DFT results

## ordered Ta0.5Nb2.5Ru in I4/mmm, tetragonal
r2SCAN results
energy above hull: 28 meV/atom
cohesive energy: 6.82 eV/atom
states at Fermi level: 0.46 per eV per atom
unenhanced Sommerfeld coefficient: 4.36 mJ/(mol K²)
density: 10.52 g/cm³
formation energy with spin-orbit coupling: -0.237 eV/atom

## Ta4WSe10 in Cm, monoclinic
r2SCAN+rVV10 results
energy above hull: 1 meV/atom
cohesive energy: 5.46 eV/atom
states at Fermi level: 0.20 per eV per atom
unenhanced Sommerfeld coefficient: 7.0 mJ/(mol K²)
density: 8.58 g/cm³
formation energy with spin-orbit coupling: -0.868 eV/atom